First-principles data

Formula; Symmetry; Case; experiment; Theory; Remark; Result
SrThAs2; Fd-3m; temperature: 300, grain: 50; -; Boltzmann equation in r2SCAN+rVV10; -; "BTE-calculated mean phonon thermal conductivity κph at room temperature using the r²SCAN functional 6.65 W/mK; minimum principal component of κph(300 K) from the BTE at the r²SCAN level 6.65 W/mK; κL,max/κL,min at room temperature (r2SCAN, BTE) 1.00; mean fractional phonon linewidth at room temperature from r²SCAN Boltzmann transport calculations 0.52 %; ratio of coherence conductivity κc to total lattice thermal conductivity κL at room temperature (BTE with the r2SCAN functional) 2.39 %; r²SCAN+rVV10 κl,avg at room temperature and grain size d = 50 nm 2.8 W/mK"
CsMoBr4; P21/c, #14; temperature: 300; -; Boltzmann equation in r2SCAN; without scattering by spins; "BTE-calculated mean phonon thermal conductivity κph at room temperature using the r²SCAN functional 0.24 W/mK; minimum principal component of κph(300 K) from the BTE at the r²SCAN level 0.13 W/mK; κL,max/κL,min at room temperature (r2SCAN, BTE) 2.58"
KInSb4; C2; temperature: 300; -; Boltzmann equation in r2SCAN+rVV10; -; "BTE-calculated mean phonon thermal conductivity κph at room temperature using the r²SCAN functional 1.03 W/mK; minimum principal component of κph(300 K) from the BTE at the r²SCAN level 0.39 W/mK; κL,max/κL,min at room temperature (r2SCAN, BTE) 4.36; mean fractional phonon linewidth at room temperature from r²SCAN Boltzmann transport calculations 2.80 %; ratio of coherence conductivity κc to total lattice thermal conductivity κL at room temperature (BTE with the r2SCAN functional) 5.00 %"
Co2Al4O9; P-3c1; temperature: 300; -; Boltzmann equation in r2SCAN; -; "BTE-calculated mean phonon thermal conductivity κph at room temperature using the r²SCAN functional 29.04 W/mK; lattice thermal conductivity along the least conductive direction at room temperature (r2SCAN) 28.0 W/mK; κL,max/κL,min at room temperature (r2SCAN, BTE) 1.06; mean fractional phonon linewidth at room temperature from r²SCAN Boltzmann transport calculations 0.56 %; ratio of coherence conductivity κc to total lattice thermal conductivity κL at room temperature (BTE with the r2SCAN functional) 2.33 %"
SiTe; R3m, #160; temperature: 300; -; Boltzmann equation in r2SCAN+rVV10; without scattering by electrons; "BTE-calculated mean phonon thermal conductivity κph at room temperature using the r²SCAN functional 6.44 W/mK; minimum principal component of κph(300 K) from the BTE at the r²SCAN level 5.16 W/mK; κL,max/κL,min at room temperature (r2SCAN, BTE) 1.37"
RbSrAsO3; P213, #198; temperature: 300; -; Boltzmann equation in r2SCAN; -; "BTE-calculated mean phonon thermal conductivity κph at room temperature using the r²SCAN functional 0.78 W/mK; minimum principal component of κph(300 K) from the BTE at the r²SCAN level 0.78 W/mK; κL,max/κL,min at room temperature (r2SCAN, BTE) 1.00; mean fractional phonon linewidth at room temperature from r²SCAN Boltzmann transport calculations 5.83 %; ratio of coherence conductivity κc to total lattice thermal conductivity κL at room temperature (BTE with the r2SCAN functional) 28.73 %"
zinc-blende ZnS; -; temperature: 300, grain: 20; thermal conductivity 0.26 W/(cm K) (zincblende, 300 K); Boltzmann equation in r2SCAN; -; "BTE-calculated mean phonon thermal conductivity κph at room temperature using the r²SCAN functional 36.13 W/mK; minimum principal component of κph(300 K) from the BTE at the r²SCAN level 36.13 W/mK; κL,max/κL,min at room temperature (r2SCAN, BTE) 1.00; mean fractional phonon linewidth at room temperature from r²SCAN Boltzmann transport calculations 1.80 %; ratio of coherence conductivity κc to total lattice thermal conductivity κL at room temperature (BTE with the r2SCAN functional) 1.00 %; r2SCAN lattice thermal conductivity at room temperature for a grain size of 20 nm 4.80 W/mK"
Ba3GeTe5; Pnma, #62; temperature: 300; -; Boltzmann equation in r2SCAN+rVV10; -; "BTE-calculated mean phonon thermal conductivity κph at room temperature using the r²SCAN functional 0.29 W/mK; minimum principal component of κph(300 K) from the BTE at the r²SCAN level 0.28 W/mK; κL,max/κL,min at room temperature (r2SCAN, BTE) 1.08; mean relative phonon linewidth at room temperature (dispersion-corrected r2SCAN) 7.0 %; proportion of κ_lat due to interband phonon tunnelling at room temperature (r2SCAN with vdW interactions) 56 %"